When rhombohedral AuGeP (space group R3m, No. 160) is calculated with optB86b-vdW, the volume of the unit cell (hexagonal axes) is 197.0 Å³, the number of atoms in the cell is 9 and the volume per atom is 21.89 Å³.

When fcc Ag is calculated with PBEsol (remark: doubtful), the unit-cell volume is 66.46 Å³ and the number of atoms in the cell is 4.

We ran PET-OMat-S (machine-learned potential) on CuInZrSe3 (space group P21/m) and found that its cell volume (Z = 2) is 298.7 Å³.

When Ba2HfVO6 (space group P4/mmm) is calculated with SevenNet-l3i5 (machine-learned potential), the unit cell volume (10 atoms) is 139.6 Å³.

We ran PBE on trigonal PbAs2O6 (space group P-31m, No. 162) and found that its conventional cell volume is 122.6 Å³ and its number of atoms in the cell is 9.

We ran PBEsol on tetragonal HfCo2Al5 (space group I4/mmm, No. 139) and found that its conventional cell volume is 225.0 Å³ and its number of atoms in the cell is 16.

When tetragonal CaSrO2 (space group P4/mmm, No. 123) is calculated with SevenNet-l3i5 (machine-learned potential), the cell volume is 70.80 Å³ and the number of formula units Z is 1.

We ran r²SCAN on Nb4GaAlC2 (space group P-6m2) and found that its unit cell volume is 116.0 Å³ and its number of atoms in the cell is 8.

We ran r²SCAN on monoclinic Dy5Tc2O12 (space group C2/m, No. 12) and found that its cell volume V (38 atoms) is 493.6 Å³.

We ran PET-OMat-S (machine-learned potential) on MgPbSnS3 (space group P3m1) and found that its unit cell volume is 139.4 Å³ and its number of formula units Z is 1.

We ran PBEsol on monoclinic Ti2Nb4Ni9 (space group C2/m, No. 12) and found that its unit cell volume (30 atoms) is 387.4 Å³ and its volume per atom is 12.91 Å³.

We ran r2SCAN+rVV10 on FeGeS2 (space group P-4) and found that its conventional cell volume is 1312 Å³, its number of atoms in the cell is 64 and its volume per atom is 20.50 Å³.

When fergusonite LaNbO4 (space group C2/c, No. 15) is calculated with r2SCAN+D3, the unit cell volume is 331.2 Å³ and the number of formula units Z is 4.

We ran EAM (force field) on tetragonal FeCoNi (space group I4mm, No. 107) and found that its volume of the conventional unit cell is 67.22 Å³ and its number of atoms in the cell is 6.

We ran r2SCAN-L on Ta2IrAl3 (space group P63/mmc) and found that its conventional cell volume (12 atoms) is 183.2 Å³ and its volume per atom is 15.27 Å³.

When Hf6Zr3N (space group Cmc21) is calculated with r²SCAN, the cell volume V is 832.4 Å³ and the number of atoms in the cell is 40.

When TbBiTe3 (space group R3m) is calculated with r2SCAN+rVV10, the volume of the conventional unit cell (hexagonal axes, Z = 3) is 518.5 Å³.

We ran MACE-MPA-0 (machine-learned potential) on SnGe8C (space group Cm) and found that its cell volume V is 436.8 Å³ and its number of atoms in the cell is 20.

We ran r²SCAN on triclinic CaLa17Sc6O36 (space group P1, No. 1) and found that its volume of the conventional unit cell is 985.2 Å³ and its number of formula units Z is 1.

We ran rev-vdW-DF2 on hexagonal MoReS4 (space group P-6m2, No. 187) and found that its volume of the conventional unit cell (6 atoms) is 106.0 Å³.

We ran PET-OMat-S (machine-learned potential) on triclinic Hf2Sn2TeS3Se4 (space group P1, No. 1) and found that its volume of the unit cell is 413.3 Å³ and its number of formula units Z is 1.

We ran LDA on CuV2S4 (space group Fd-3m) and found that its unit cell volume (56 atoms) is 863.0 Å³ and its volume per atom is 15.41 Å³.

We ran r²SCAN on cubic perovskite SrPdH3 and found that its conventional cell volume (Z = 1) is 55.85 Å³ and its volume per atom is 11.17 Å³.

We ran MACE-MPA-0 (machine-learned potential) on hexagonal CO2 (space group P6_222, No. 180) and found that its cell volume V (9 atoms) is 77.60 Å³ and its volume per atom is 8.622 Å³.

When trigonal BaSrHgP2 (space group P3m1, No. 156) is calculated with PET-OMAD-S (machine-learned potential), the volume of the conventional unit cell is 139.8 Å³ and the number of atoms in the cell is 5.

We ran r2SCAN+rVV10 on trigonal Pt2InGaAl (space group P3m1, No. 156) and found that its unit-cell volume is 86.10 Å³ and its number of atoms in the cell is 5.

We ran HSE12s on cubic NbNiSn (space group F-43m, No. 216) and found that its unit cell volume is 209.2 Å³ and its number of formula units Z is 4.

We ran PET-OMat-S (machine-learned potential) on hexagonal NbS (space group P-6m2, No. 187) and found that its unit cell volume is 31.69 Å³ and its number of atoms in the cell is 2.

When tetragonal Mo3N20 (space group I4_1/amd, No. 141) is calculated with r²SCAN, the unit cell volume (92 atoms) is 2629 Å³.

When SiH (space group P-3m1) is calculated with r2SCAN+rVV10, the cell volume is 64.17 Å³ and the number of atoms in the cell is 4.

When PrAlGeH (space group P4/nmm) is calculated with r²SCAN, the unit cell volume is 139.7 Å³ and the number of formula units Z is 2.

We ran TPSS on cubic YScAgIn (space group F-43m, No. 216) and found that its cell volume V (Z = 4) is 370.2 Å³ and its volume per atom is 23.14 Å³.